Calculated properties

Compound; Symmetry; Case; Theory; Result
Ni5SiAs; #123; +0.5% uniaxial strain along [001]; LDA; theoretical band gap 0.0 eV
Ge3Sb4O12; #220; -; r2SCAN; "electrons per atom (filled shells, Sb 5p) 1.4; band centre from the valence band top (filled shells, Sb 5p) -3.63 eV; electrons per atom (filled shells, O 2p) 5.1; band centre from the valence band top (filled shells, O 2p) -3.12 eV"
Tl6CdCl8; Fm-3m; -; r²SCAN+rVV10 shifted to the HSE06 gap; "onset of direct absorption at 10 per μm 4.25 eV; direct absorption at 589 nm 0.00 per μm; efficiency of an ideal solar cell 0.5 μm thick by direct absorption 1.9 %"
Tl2USi4O12; #15; -; r2SCAN; "theoretical least direct gap 2.61 eV; theoretical band gap with spin-orbit coupling 2.35 eV"